Calculated properties

crystal & theory & result \\
\hline
dimethylmethoxysilane at 210 °C & PySCF (B3LYP, small basis) & saddle-point energy on oxide 0.98 eV; reaction energy (oxide surface) -0.18 eV; log10 of the exposure required for full coverage of the hole, in Pa·s 12.7; log10 of the coated area fraction on the slower surface -3.00 \\
B(C(F)F)Cl2 at 100 °C & PySCF (B3LYP, small basis) & saddle-point energy on oxide 0.23 eV; reaction energy (oxide surface) -0.53 eV; base-10 logarithm of the selectivity for oxide -3.16 \\